Calculated properties

crystal  space group  functional  result  observed
2H-tungsten ditelluride  -  r2SCAN+D4  theoretical density 9.38 g/cm3; energy above the convex hull of competing phases 31 meV/atom  WTe2 (orthorhombic, Pmn21): density = 9.51 g/cm³
InPS4  I-4  r2SCAN meta-GGA  theoretical density 3.04 g/cm3; energy above the convex hull of competing phases -7 meV/atom; atomisation energy per atom 3.43 eV/atom  density = 3.16 g/cm³ (tetragonal)
Sc₆ZnAlO₂  Fm3̄m  DFT (PBE)  theoretical density 3.90 g/cm3; energy above the convex hull of competing phases -74 meV/atom; atomisation energy per atom 4.99 eV/atom; DOS(EF) 0.50 per eV per atom  -
YCCl  C2/m  DFT (PBE)  theoretical density 3.41 g/cm3; energy above the convex hull of competing phases 26 meV/atom; atomisation energy per atom 5.78 eV/atom; DOS(EF) 0.26 per eV per atom  -
LiNbO3-type ZnSnO3  R3c  r2SCAN+rVV10  theoretical density 6.91 g/cm3; energy above the convex hull of competing phases 23 meV/atom; atomisation energy per atom 4.55 eV/atom  -
barium cuprate  I4/mmm  r2SCAN meta-GGA  theoretical density 6.30 g/cm3; energy above the convex hull of competing phases 77 meV/atom; atomisation energy per atom 4.69 eV/atom; DOS(EF) 0.28 per eV per atom  -
KLaTe₂  P3̄m1  r2SCAN+rVV10  theoretical density 4.61 g/cm3; energy above the convex hull of competing phases 41 meV/atom; atomisation energy per atom 4.24 eV/atom  -
Si₂O₃Br₂  P321  rev-vdW-DF2  theoretical density 2.51 g/cm3; energy above the convex hull of competing phases 44 meV/atom  -